DFT results

crystal; symmetry; system; theory; share of the heat-carrying phonons' scattering that is by four-phonon collisions at 300 K by the Boltzmann equation in r2SCAN [%]; free path beyond which half of the heat is carried at 300 K by the Boltzmann equation in r2SCAN [nm]
TiMoN2; P63/mmc; temperature: 300, grain: 20; r²SCAN; 10.5; 14.4